First-principles data

crystal	space group	theory	remark	magnetic moment [μB/formula unit]
Ir1 O4 Rb4	#12	r2SCAN	other calculations of this phase find no net moment	3.00
Am1 Cl6 La1	#174	r2SCAN+rVV10	-	6.0
Al1 Cr2 Nb1 S6	#146	LAK	another spin order may be lower	4.0
Bi1 Nb6 Te1	#129	r2SCAN	-	0.00
Au1 Co1 Cu1 Se3	#129	r2SCAN+rVV10	-	0.00
PtGe	C2221	r2SCAN	-	0.00
GdOCl	P4/nmm	sX-LDA	other calculations of this phase find no net moment	7.00
HfSbTe	P4/nmm	r2SCAN+D4	-	0.00
B2 Ir3 Th1	#191	PBEsol	-	0.00
MgAu2S2	Pna21	r2SCAN+rVV10	-	0.00
Co1 Cu10 Ni1	#139	r2SCAN	another spin order may be lower	2.49
Li(C2H3N)(BF4)	#14	r2SCAN	-	0.00
La2 Li1 O6 Ta1	#148	HSE06	-	0.00
Cu1 K2 Se4 Ta1	#70	HSE06	-	0.00
Ba2 Mo1 Nb1 O6	#225	HSE06	-	0.00
Cu1 Ir2 Mn4 Pd5	#123	r2SCAN	-	0.00